DFT results

C20H13ClN2O3S (P-1, triclinic) by r²SCAN+rVV10 → formation energy per atom 0.0 eV per atom
ReLi2Br6 (P-31m, trigonal), sheet, layer number N = 1 by rVV10 (remark: not the ground state) → magnetic moment per atom 0.3 μB/atom